Calculated properties

Formula  Symmetry  Method  Result
BaGaB$_{4}$O$_{8}$(OH)·H$_{2}$O  C2/c  r2SCAN meta-GGA  n-type DOS effective mass 0.56 m0; N$_{c}$ at 300 K 1.1e+19 cm⁻³; E$_{CB2}$ − E$_{CB1}$ 0.27 eV; hole effective mass 22 m0; m*$_{DOS}$,h 16 m0; N$_{v}$ at 300 K 1.6e+21 cm⁻³
Ba2CaS2I2  I4/mmm  r²SCAN+rVV10  n-type DOS effective mass 1.2 m0; N$_{c}$ at 300 K 3.1e+19 cm⁻³; E$_{CB2}$ − E$_{CB1}$ 0.00 eV; hole effective mass 0.89 m0; m*$_{DOS}$,h 2.8 m0; N$_{v}$ at 300 K 1.2e+20 cm⁻³
TeO$_{2}$F$_{2}$  P4/mmm  r²SCAN+rVV10  n-type DOS effective mass 0.54 m0; N$_{c}$ at 300 K 9.9e+18 cm⁻³; hole effective mass 1.2 m0; m*$_{DOS}$,h 3.0 m0; N$_{v}$ at 300 K 1.3e+20 cm⁻³; energy offset between the first and second valence bands 1.12 eV
barium niobium fluoride Ba$_{2}$NbF$_{8}$  Cm  r2SCAN meta-GGA  n-type DOS effective mass 16 m0; N$_{c}$ at 300 K 1.5e+21 cm⁻³; energy difference from the first conduction band to the next with the same spin 0.46 eV; m*$_{DOS}$,h 21 m0; N$_{v}$ at 300 K 2.5e+21 cm⁻³